Computed values

Formula	Space group	Functional	max. thickness-shear k² [%]	Largest effective transverse piezoelectric coefficient of a clamped film [C/m2]	Maximum piezoelectric energy-harvesting figure of merit (FOM) [GPa]
Mg2VWO6	P1	r2SCAN+U and HSE06	2.3	1.05	6.0
NbOI2	C2	r2SCAN+rVV10 and r2SCAN	40.3	0.99	8.2
FeAsP	Pmn2$_1$	DFT (r2SCAN)	0.1	0.20	0.11
NiAsO$_3$	P1	r2SCAN+U and HSE06	12.3	1.00	9.2
AlScZn$_3$O$_6$	R3m	DFT (r2SCAN)	0.7	0.28	0.77
Al$_4$GaSb$_5$	Imm2	r2SCAN+rVV10 and r2SCAN	0.3	0.11	0.1
Ba2BiVO6	Cmc21	DFT (r2SCAN)	3.6	0.43	1.7